When Fe₂Mn₄SiSn in P4̄m2, #115 is calculated with r2SCAN, the energy above hull (E_hull) is 84 meV per atom, the cohesive energy is 3.85 eV/atom, the D(E_F) is 0.48 per eV per atom, the unrenormalized Sommerfeld coefficient γ_0 is 9.12 mJ/(mol K²), the mass density is 7.16 g/cc and the DFT+SOC formation energy is -0.076 eV/atom.
When CuPd₃Sr₄ in Pmm2, #25 is calculated with r2SCAN, the energy above hull (E_hull) is 6 meV per atom, the cohesive energy is 3.41 eV/atom, the D(E_F) is 0.35 per eV per atom, the unrenormalized Sommerfeld coefficient γ_0 is 6.64 mJ/(mol K²) and the mass density is 5.54 g/cc.
We ran r²SCAN+rVV10 on Ni2SbSe2 in P63/mmc and found that its energy above hull (E_hull) is 29 meV per atom, its cohesive energy is 3.92 eV/atom, its D(E_F) is 0.40 per eV per atom, its unrenormalized Sommerfeld coefficient γ_0 is 4.70 mJ/(mol K²), its mass density is 7.31 g/cc and its DFT+SOC formation energy is -0.316 eV/atom.
When Ag₃CuPd₄ in I4/mmm, #139 is calculated with r2SCAN, the energy above hull (E_hull) is 38 meV per atom, the cohesive energy is 3.66 eV/atom, the D(E_F) is 0.41 per eV per atom, the unrenormalized Sommerfeld coefficient γ_0 is 7.84 mJ/(mol K²) and the mass density is 11 g/cc.
We ran r2SCAN on ErPd₂Si in Pnma, #62 and found that its energy above hull (E_hull) is 0.0 meV per atom, its D(E_F) is 0.31 per eV per atom, its unrenormalized Sommerfeld coefficient γ_0 is 2.96 mJ/(mol K²) and its mass density is 9.88 g/cc.
When La₃Pd₃Sb₄ in I4̄3d, #220 is calculated with r²SCAN+rVV10, the energy above hull (E_hull) is 36 meV per atom, the cohesive energy is 4.85 eV/atom, the D(E_F) is 0.72 per eV per atom, the unrenormalized Sommerfeld coefficient γ_0 is 17.1 mJ/(mol K²), the mass density is 8.14 g/cc and the DFT+SOC formation energy is -1.129 eV/atom.
We ran r2SCAN on AsFe₂Hf₄P in Pm, #6 and found that its energy above hull (E_hull) is 123 meV per atom, its cohesive energy is 5.82 eV/atom, its D(E_F) is 0.40 per eV per atom, its unrenormalized Sommerfeld coefficient γ_0 is 7.52 mJ/(mol K²), its mass density is 11.38 g/cc and its DFT+SOC formation energy is -0.689 eV/atom.
When Sc4ZrIn in Pmmm is calculated with r2SCAN, the energy above hull (E_hull) is 90 meV per atom, the cohesive energy is 4.20 eV/atom, the D(E_F) is 0.99 per eV per atom, the unrenormalized Sommerfeld coefficient γ_0 is 14.04 mJ/(mol K²) and the mass density is 4.52 g/cc.